monoclinic strontium silver bismuth oxide (Sr2AgBiO6) in P21/c, No. 14, 600 K
functional: DFT (r2SCAN)
lattice thermal conductivity (a): 2.7 W/(m K)
lattice thermal conductivity (b): 2.5 W/(m K)
lattice thermal conductivity (c): 2.0 W/(m K)

orthorhombic HgOHF in P212121, No. 19
functional: hybrid DFT (HSE06)
electronic permittivity: 3.12
refractive index: 1.77
birefringence: 0.169
reflectance below the gap: 0.077
electronic polarisability: 5.04 Å³ per formula unit

AgZn2AlTe4 in I-42m
functional: r2SCAN and r2SCAN+rVV10
largest Pockels coefficient: 4.44 pm/V
largest n3r: 97.0 pm/V
largest n3r over the permittivity along the field: 9.60 pm/V

monoclinic Bi4GeS7 in Cm, No. 8, conduction electrons
functional: HSE06 + SOC
Seebeck coefficient at 900 K (doping 1e+18 per cm³): -227 μV/K
Seebeck coefficient at 900 K (doping 1e+19 per cm³): -271 μV/K
Seebeck coefficient at 900 K (doping 1e+20 per cm³): -128 μV/K

orthorhombic intermetallic ZrTiNb14 in Cmmm, No. 65
functional: DFT (r2SCAN)
interband ε2 (0.5 eV): 125
interband ε2 (0.75 eV): 50
interband ε2 (1 eV): 25
interband ε2 (1.25 eV): 19
interband ε2 (1.5 eV): 16
interband ε2 (2 eV): 16

CuGaTeS in Cc, (110) surface, ending in Cu over Te and, on the other side, ending in Te over Ga
functional: DFT (r2SCAN)
mean surface energy: 0.43 J/m²
mean tensile surface stress averaged over directions: 0.6 N/m

Ga2NSb in Pmc21, -2.4% uniaxial strain along [100]
functional: HISS
volume: 18.1 Å³/atom

hexagonal TlAs4O6I in P6/mmm, No. 191
functional: r2SCAN+rVV10 shifted to the HSE06 gap
onset of direct absorption at 1 per μm: 4.34 eV
calculated onset above band gap: 0.67 eV
onset of direct absorption at 10 per μm: 4.41 eV
direct absorption at 589 nm: 0.00 per μm
efficiency of an ideal solar cell 0.5 μm thick by direct absorption: 0.0 %

triclinic Ge5As5P16 in P-1, No. 2
functional: r2SCAN+rVV10
calculated least direct gap: 0.65 eV

La2Ag6Zn in P-3m1
functional: DFT (r2SCAN)
bulk modulus: 73 GPa

tetragonal Sr2Ca2SbBiO in I4mm, No. 107
functional: DFT (PBEsol)
remark: without LO-TO splitting
highest zone-center phonon frequency: 287 cm-1

orthorhombic copper hafnium zirconium sulfide (CuHfZrS4) in Imma, No. 74
functional: hybrid DFT (HSE06)
calculated band gap: 0.00 eV

hexagonal niobium molybdenum sulfide (Nb4MoS8) in P63/mmc, No. 194
functional: DFT (r2SCAN)
elastic constant (C11): 211 GPa
elastic constant (C12): 60.6 GPa
elastic constant (C13): 42.4 GPa
elastic constant (C33): 149 GPa
elastic constant (C44): 61.9 GPa

Pn-3m SiC2N4 (111) on P63/m actinium bromide (10-10)
functional: r2SCAN+rVV10 with HSE06 band edges
valence offset (film less substrate): 0.41 eV
conduction offset (film less substrate): 1.04 eV

triclinic cesium lead manganese chloride (CsPbMnCl6) in P1, No. 1
functional: r2SCAN+U+rVV10 shifted to the HSE06 gap
calculated onset above band gap: 0.09 eV
onset of direct absorption at 10 per μm: 4.58 eV
direct absorption at 589 nm: 5.3 per μm
efficiency of an ideal solar cell 0.5 μm thick by direct absorption: 20.1 %

Sr2InNbO6 in C2/m
functional: DFT (r2SCAN)
nearest neighbours (Nb–O): 1.99 Å
nearest neighbours (In–O): 2.15 Å
nearest neighbours (Sr–O): 2.50 Å

amorphous As37Ga12Te28.1Se22.9
functional: r2SCAN+D3
remark: a learned potential made the glass
calculated gap without tail states: 1.240 eV

hexagonal intermetallic Pd2Au3In3 in P-62m, No. 189
functional: hybrid DFT (HSE06)
lowest optical phonon at the zone centre (negative if imaginary): 31.52 cm⁻¹

cubic cobalt indium sulfide (Co4InS8) in F-43m, No. 216
functional: DFT (r2SCAN)
formation energy: -0.47 eV/atom

rock-salt InSe in Fm-3m
functional: SevenNet-l3i5 (machine-learned potential)
volume: 26.1 Å³/atom

cubic Fr4Br3Cl in Pm-3m, No. 221
functional: r2SCAN+rVV10
formation energy: -2.00 eV/atom

monolayer PdS2 on Bi(0001)
functional: r2SCAN+rVV10
unrelaxed work of separation: 0.364 J/m²
spacing: 2.776 Å
work function of the contact: 4.156 eV
change of vacuum level on adding the sheet: 0.291 eV

hexagonal platinum gallium silicide (Pt2GaSi2) in P63/mmc, No. 194
functional: DFT (r2SCAN)
resistivity times mean free path along worst axis: 24.5 ×10⁻¹⁶ Ω m²

monoclinic manganese iron boride (MnFeB2) in P21/m, No. 11
functional: DFT (r2SCAN)
site moments (Mn): 2.16 μB
site moments (Fe): 2.17 μB

orthorhombic InBa2SbSe5 in Cmc21, No. 36, indium vacancy defect (VIn), growth conditions most conducive to defect formation
functional: r2SCAN+rVV10 with HSE06 band edges
remark: further charges may be stable; By its imaginary polar vibration the perfect crystal would distort at 0 K, and these numbers are for the undistorted form
formation energy with Fermi level at valence band top (charge +3): 0.58 eV
formation energy with Fermi level at valence band top (charge +1): 0.87 eV
formation energy with Fermi level at valence band top (charge -1): 1.82 eV
formation energy with Fermi level at valence band top (charge -3): 2.77 eV

orthorhombic PO2F in P212121, No. 19
functional: r2SCAN and r2SCAN+rVV10
static dielectric constant: 4.5

C14 Fe2Sc
functional: DFT (r2SCAN)
plasma frequency: 2.86 eV
rms Fermi velocity: 2.49 ×10⁵ m/s
resistivity times mean free path: 18.2 ×10⁻¹⁶ Ω m²
lowest plasma frequency: 2.63 eV
highest plasma frequency: 2.96 eV
resistivity times mean free path along best axis: 17.5 ×10⁻¹⁶ Ω m²

rhombohedral strontium calcium bismuth iodide (SrCaBiI) in R-3m, No. 166
functional: r2SCAN shifted to the HSE06 gap + SOC
calculated onset above band gap: 0.19 eV
onset of direct absorption at 10 per μm: 2.43 eV
direct absorption at 589 nm: 0.00 per μm
efficiency of an ideal solar cell 0.5 μm thick by direct absorption: 16.6 %

orthorhombic lanthanum zinc oxide (La2Zn2O5) in Pnma, No. 62, zinc self-interstitial (Zn_i), growth conditions most conducive to defect formation
functional: r2SCAN with HSE06 band edges
remark: further charges may be stable
formation energy with Fermi level in mid gap: 2.09 eV

rhombohedral lead magnesium sulfide (Pb4MgS5) in R-3m, No. 166, at p = 0.5 GPa
functional: DFT (PBEsol)
volume: 23.9 Å³/atom

rhombohedral Sc8CP3Se3 in R-3m, No. 166
functional: DFT (r2SCAN)
field gradient Vzz (C): 0.10 ×10²¹ V/m²
field gradient's asymmetry (C): 0.00
field gradient Vzz (P): 0.73 ×10²¹ V/m²
field gradient's asymmetry (P): 0.82
field gradient Vzz (Se): 1.93 ×10²¹ V/m²
field gradient's asymmetry (Se): 0.09

tetragonal intermetallic Fe2Co5Ir in I4/mmm, No. 139
functional: DFT (r2SCAN)
sizes of spin moments (with spin-orbit coupling, Fe): 2.99 μB
sizes of spin moments (with spin-orbit coupling, Co): 2.02 μB
sizes of spin moments (with spin-orbit coupling, Ir): 0.81 μB
net spin moment (with spin-orbit coupling): 16.05 μB per formula unit